DFT results

According to r2SCAN, MnDyGe [Pnma] (remark: 4f moments left out) has a log moment slope with log volume of 0.58 and a hydrostatic bulk modulus of 82.2 GPa.